Calculated properties

## monoclinic sodium calcium iron telluride NaCaFe2Te4 in P2/m, double counting: fixed, bands: pbesol, kelvin: 600
PBEsol+DMFT at 600 K with a fixed double counting results
smaller of the magnetic-ion shares of the valence and conduction band edge states in DMFT, taken as 0 when no gap exists or a wide band sets it: 0.00 %
average long-lived magnetic moment of the Fe atoms from DMFT: 3.09 μ_B

## Cd0.0625Mg0.9375S/Hg0.1875Zn0.8125S0.5Se0.5, coherently strained to (001)-oriented ZnSe
HSE06 + SOC results
conduction-band offset (Hg0.1875Zn0.8125S0.5Se0.5 minus Cd0.0625Mg0.9375S): -0.869 eV
valence-band offset (Cd0.0625Mg0.9375S minus Hg0.1875Zn0.8125S0.5Se0.5): -1.393 eV
calculated band gap of Cd0.0625Mg0.9375S: 4.285 eV
calculated band gap of Hg0.1875Zn0.8125S0.5Se0.5: 2.023 eV

## Ca2OTe in P4/nmm
r²SCAN results
E_hull: 26 meV per atom
cohesive energy: 4.86 eV per atom
volumetric mass density: 4.05 g/cc
spin-orbit-corrected formation energy per atom: -2.541 eV per atom

## cubic lithium zinc germanide Li2ZnGe in F-43m
HSE results
ε_inf: 20.3
refr. index: 4.51
birefringence δ: 0.000
normal-incidence reflectivity from ε∞: 0.406
clamped-ion polarisability: 11.7 Å³ per formula unit